First-principles data

Cr<sub>4</sub>Se<sub>4</sub>Cl<sub>3</sub>F in R3m by r²SCAN → crystallographic density D<sub>x</sub> 4.24 g/cc, ΔE vs. competing phases 55 meV per atom, cohesive energy 3.68 eV/atom
VWB in Pnma by r²SCAN → crystallographic density D<sub>x</sub> 12.13 g/cc, ΔE vs. competing phases 82 meV per atom, cohesive energy 6.81 eV/atom, Fermi-level density of states 0.30 per eV per atom
KF in Fm-3m, NM calculation by r2SCAN+rVV10 → crystallographic density D<sub>x</sub> 2.62 g/cc, cohesive energy 3.87 eV/atom; vs observed: KF (Fm-3m): density 2.528 g/cm³, cohesive energy 731 kJ/mol, or 3.79 eV per atom (heats of formation)
spinel Dy<sub>2</sub>CdS<sub>4</sub> by r2SCAN+rVV10 → crystallographic density D<sub>x</sub> 5.36 g/cc, ΔE vs. competing phases 16 meV per atom; vs observed: density 5.22 g/cm³ (spinel, experimental)
BeB<sub>2</sub>Te<sub>4</sub> in I-4 by r2SCAN+rVV10 → crystallographic density D<sub>x</sub> 5.78 g/cc, ΔE vs. competing phases 196 meV per atom, cohesive energy 3.72 eV/atom
Li<sub>5</sub>Fe<sub>4</sub>O<sub>9</sub> in I-4m2 by r2SCAN+U → crystallographic density D<sub>x</sub> 3.34 g/cc
Li2CrCl6 in P312 by r2SCAN+rVV10 → crystallographic density D<sub>x</sub> 2.63 g/cc, ΔE vs. competing phases 83 meV per atom, cohesive energy 3.25 eV/atom, Fermi-level density of states 0.45 per eV per atom
ordered CoI<sub>1.5</sub>Cl<sub>0.5</sub> in C2 by r2SCAN+rVV10 → crystallographic density D<sub>x</sub> 4.52 g/cc, ΔE vs. competing phases 14 meV per atom, cohesive energy 3.05 eV/atom
NdGaSb<sub>2</sub> in I-42d by r²SCAN → crystallographic density D<sub>x</sub> 7.07 g/cc, ΔE vs. competing phases 70 meV per atom, Fermi-level density of states 0.21 per eV per atom; vs observed: NdGaSb2 (tetragonal, I41/amd): density 7.209 g/cm³ (single crystal, calculated from X-ray cell)
Rb5Nb4VO15 in P4 by r2SCAN+rVV10 → crystallographic density D<sub>x</sub> 4.72 g/cc, ΔE vs. competing phases 35 meV per atom, cohesive energy 5.85 eV/atom
CaThNi<sub>4</sub> in F-43m by PBEsol → crystallographic density D<sub>x</sub> 9.30 g/cc, Fermi-level density of states 0.29 per eV per atom
RhOsS3 in R32 by r²SCAN → crystallographic density D<sub>x</sub> 7.91 g/cc, ΔE vs. competing phases 112 meV per atom, cohesive energy 4.91 eV/atom
LiInSnO<sub>4</sub> in Imma by r²SCAN → crystallographic density D<sub>x</sub> 5.67 g/cc, cohesive energy 4.57 eV/atom
MnFeAs in P-62m by r²SCAN → crystallographic density D<sub>x</sub> 7.86 g/cc, ΔE vs. competing phases 94 meV per atom, cohesive energy 3.79 eV/atom, Fermi-level density of states 0.41 per eV per atom
Sr<sub>2</sub>UN<sub>3</sub>Br in P4/nmm by r²SCAN → crystallographic density D<sub>x</sub> 6.39 g/cc, ΔE vs. competing phases 77 meV per atom, cohesive energy 5.13 eV/atom
Sr<sub>2</sub>MnSbO<sub>6</sub> in C2/m by r²SCAN → crystallographic density D<sub>x</sub> 5.95 g/cc, ΔE vs. competing phases 6 meV per atom, cohesive energy 5.12 eV/atom
Cs<sub>5</sub>Cd<sub>2</sub>Tl<sub>10</sub> in C2/m by r²SCAN → crystallographic density D<sub>x</sub> 7.19 g/cc, ΔE vs. competing phases 10 meV per atom, cohesive energy 1.73 eV/atom, Fermi-level density of states 0.19 per eV per atom
ScGeSbO<sub>6</sub> in P4<sub>2</sub>nm by r²SCAN → crystallographic density D<sub>x</sub> 5.67 g/cc, cohesive energy 5.33 eV/atom
CsLuHfO<sub>4</sub> in P-1 by r²SCAN → crystallographic density D<sub>x</sub> 6.89 g/cc, ΔE vs. competing phases 28 meV per atom, cohesive energy 6.58 eV/atom
ordered Hg<sub>0.5</sub>Cd<sub>0.5</sub>O in Cm by r²SCAN → crystallographic density D<sub>x</sub> 9.31 g/cc, ΔE vs. competing phases 23 meV per atom, cohesive energy 2.63 eV/atom
Ra<sub>2</sub>PbF<sub>6</sub> in Immm by r²SCAN → crystallographic density D<sub>x</sub> 7.07 g/cc, ΔE vs. competing phases 13 meV per atom, cohesive energy 4.78 eV/atom
ZnThN<sub>2</sub> in P6<sub>3</sub>/mmc by r²SCAN → crystallographic density D<sub>x</sub> 7.40 g/cc, ΔE vs. competing phases -36 meV per atom, cohesive energy 5.37 eV/atom
CaIrSb in P-62m by r²SCAN → crystallographic density D<sub>x</sub> 9.24 g/cc, cohesive energy 4.61 eV/atom, Fermi-level density of states 0.37 per eV per atom
CoCrO<sub>4</sub> in Cmmm by r2SCAN+U → crystallographic density D<sub>x</sub> 5.39 g/cc, ΔE vs. competing phases 105 meV per atom, Fermi-level density of states 0.19 per eV per atom; vs observed: CoCrO4 (phase not stated): density 4 g/cm³ (298 K)